SnTi$_{3}$C (Pm$\bar{3}$m) | rSCAN | density of states within about 0.2 eV of the Fermi level: 1.101 states/eV per atom
Al$_{2}$Mg$_{3}$Si$_{3}$O$_{12}$ garnet | BEEF-vdW | elastic constant C33: 277 GPa | elastic constant C44: 89.9 GPa | elastic constant C66: 89.9 GPa; vs observed: C44 91.6 GPa (pyrope, garnet, single crystal, 298 K)
FrZnVF6 (Imma) | r2SCAN+U | energy above hull: 0.0 meV/atom | density: 5.24 g/cm³ | formation energy with spin-orbit coupling: -3.026 eV/atom
KNaNdTaO5 (P4/nmm), F on O's site, site 8j at 0.02 0.02 0.67 | r2SCAN with HSE06 band edges (remark: further charges may be stable) | emission width at 300 K (hole capture at charge 0): 0.78 eV
In$_{6}$Mg$_{5}$Sc (Immm) | DFT (r2SCAN) | interband ε2 (0.5 eV): 100 | interband ε2 (0.75 eV): 66 | interband ε2 (1 eV): 49 | interband ε2 (1.25 eV): 43 | interband ε2 (1.5 eV): 36 | interband ε2 (2 eV): 23
Dy$_{2}$GeBr$_{2}$ (P$\bar{3}$m1) | r2SCAN+rVV10 | largest acousto-optic figure of merit for longitudinal sound: 3963.63 10⁻¹⁵ s³/kg | largest Brillouin figure n⁷p²/ρv: 22345 10⁻⁹ m² s/kg | change of the mean refractive index with pressure: 142.09 10⁻³ per GPa | largest stress-optic coefficient: 206.91 per TPa
Cs3SrCd2Br9 (P-3m1) | r2SCAN+rVV10 | electrons per atom (filled shells, Cs 5p): 6.0 | band centre from the valence band top (filled shells, Cs 5p): -6.56 eV | electrons per atom (filled shells, Cd 4d): 10 | band centre from the valence band top (filled shells, Cd 4d): -7.06 eV | electrons per atom (filled shells, Br 4p): 5.7 | band centre from the valence band top (filled shells, Br 4p): -1.04 eV
Hf3SnC2 (P63/mmc) | PET-MAD-S 1.6 (machine-learned potential) | shear modulus (Hill average): 108.9 GPa | Young's modulus (Hill average): 260.7 GPa | elastic constant C11: 288.6 GPa | elastic constant C12: 68.87 GPa | elastic constant C13: 78.90 GPa | elastic constant C33: 261.7 GPa
Au$_{4}$Ca$_{3}$Ge$_{2}$ (C2/m) | DFT (r2SCAN) | colour CIELAB (L*): 78 | colour CIELAB (a*): 1 | colour CIELAB (b*): 5 | colour CIELAB (C*): 5
SbTeO$_{3}$Cl (R32) | DFT (r2SCAN) | formation energy: -1.13 eV per atom
Sn$_{4}$CuPd$_{5}$ (P4/mmm) | DFT-PBEsol | volume: 17.0 Å³ per atom
La2MnCuN (P4/mmm) | DFT (r2SCAN) | mean Bader charge (La): 1.36 e | mean Bader charge (Mn): 0.20 e | mean Bader charge (Cu): -1.18 e | mean Bader charge (N): -1.74 e
V$_{3}$IrO$_{9}$ (C2/c) | r2SCAN+U | gap slope with pressure: -54.4 meV/GPa | calculated gap slope with log volume: 2.45 eV | calculated least direct gap slope with log volume: 2.03 eV | hydrostatic bulk modulus: 45.1 GPa
In$_{0.48}$Zn$_{0.26}$Zr$_{0.26}$O$_{1.5}$ glass | r2SCAN+rVV10 (remark: a learned potential made the glass) | density: 6.108 g/cm³ | Young's modulus: 109.444 GPa | mean coordination of the cations: 5.415 | mean bond length: 2.111 Å | formation energy: -2.281 eV/atom
Pr3Ni4Ge4 (Immm) | DFT (r2SCAN) | electrons per atom (filled shells, Ge 4p): 3.0 | band centre from the Fermi level (filled shells, Ge 4p): -2.91 eV
SrNb$_{2}$O$_{11}$P$_{2}$ (R$\bar{3}$m), electron transport | r2SCAN with spin–orbit coupling | highest power factor over relaxation time (300 K): 30 ×10¹⁰ W/(m K² s) | highest power factor over relaxation time (600 K): 62 ×10¹⁰ W/(m K² s) | highest power factor over relaxation time (900 K): 84 ×10¹⁰ W/(m K² s)
KV(SO4)2 (C2/m) | r2SCAN+U and HSE06 | strongest infrared line: 973 cm-1 | strongest infrared line's intensity: 3109 km/mol | total infrared intensity: 9634 km/mol | highest polar longitudinal frequency: 1297 cm-1
La₂CuScTe₅ (Cmc2₁, No. 36) | r2SCAN+rVV10 shifted to the HSE06 gap | refractive index at 589 nm (along a): 3.81 | refractive index at 589 nm (along b): 4.31 | refractive index at 589 nm (along c): 4.10
Bi$_{3}$Te$_{2}$S (P$\bar{3}$m1), bismuth-site vanadium (next to 3 S), 1 in 18 | PBEsol+DMFT | largest lasting moment of a d shell in the paramagnet: 3.029 μB | largest instantaneous moment of a d shell: 3.230 μB
FeSr$_{2}$O$_{2}$F$_{2}$ (I4/mmm), -3.6% uniaxial strain along [110], other dimensions held | TM | density of states within about 0.2 eV of the Fermi level: 0.292 states/eV per atom | spin polarisation near the Fermi level: -76.13 % | largest spin moment on one atom: 2.972 μB
Bi$_{3}$Sn$_{3}$Zr$_{10}$ (P$\bar{6}$2m) | r2SCAN+rVV10 | volume: 23.0 Å³ per atom
C15b-type InCu$_{4}$Yb | DFT (r2SCAN) | wavelength (dip in reflectance): 700 nm | reflectance (dip in reflectance): 52 %
CuC$_{6}$O$_{4}$N$_{8}$H$_{4}$ (P$\bar{1}$) | r2SCAN+rVV10 | magnetic moment: 0.00 μB per atom
PuCaI$_{6}$ (R$\bar{3}$) | r2SCAN+rVV10 | electron effective mass: 5.80 electron masses